Calculated properties

Q: What does r²SCAN give for the (0001) face of gamma-pentaniobium trisilicide (outermost layer Nb<sub>3</sub>Si<sub>3</sub>, subsurface 2 Nb and, on the other side, outermost layer 2 Nb, subsurface Nb<sub>3</sub>Si<sub>3</sub>)?
A: The average surface energy is 2.07 J/m2 and the mean tensile surface stress averaged over in-plane directions is 1.6 N/m.

Task: estimate the r²SCAN result for the (010) face of CaAl<sub>2</sub>SiO<sub>6</sub> (space group C2) (outermost layer 2 O, subsurface Ca).
Answer: average surface energy 1.64 J/m2 and mean tensile surface stress averaged over in-plane directions 1.1 N/m

Q: What does r²SCAN give for the (101) surface of BaAl2Si2 (space group Pnma) (ending in Si over Al and Si)?
A: The average surface energy is 0.86 J/m2 and the mean tensile surface stress averaged over in-plane directions is 0.4 N/m.

Task: estimate the r²SCAN result for the (001) face of Sc<sub>4</sub>SiSe<sub>3</sub> (space group I4/mmm) (outermost layer Sc, subsurface 2 Se and, on the other side, outermost layer Sc<sub>2</sub>SiSe, subsurface Sc).
Answer: average surface energy 0.67 J/m2 and mean tensile surface stress averaged over in-plane directions 1.6 N/m

Q: What does r²SCAN give for the (100) surface of MnCoAl2 (space group P4/mmm) (ending in CoAl over MnAl and, on the other side, ending in MnAl over CoAl)?
A: The average surface energy is 1.89 J/m2 and the mean tensile surface stress averaged over in-plane directions is 1.5 N/m.

Q: What does r²SCAN give for the (110) face of GdFe<sub>4</sub>Al<sub>8</sub> (space group I4/mmm) (outermost layer GdFe<sub>2</sub>, subsurface 2 Al and, on the other side, outermost layer 2 Al, subsurface 2 Al and 2 Fe)?
A: The average surface energy is 1.99 J/m2 and the mean tensile surface stress averaged over in-plane directions is 0.7 N/m.

Task: estimate the r²SCAN result for the (110) face of Co<sub>4</sub>Ni (space group I4/m) (outermost layer Ni, subsurface Co and, on the other side, outermost layer Co, subsurface Co, Co and Co).
Answer: average surface energy 2.79 J/m2 and mean tensile surface stress averaged over in-plane directions 1.7 N/m

Task: estimate the r²SCAN result for the (100) surface of BaSr15 (space group P4/mmm) (ending in 8 Sr over BaSr7 and, on the other side, ending in BaSr7 over 8 Sr).
Answer: average surface energy 0.36 J/m2 and mean tensile surface stress averaged over in-plane directions 0.2 N/m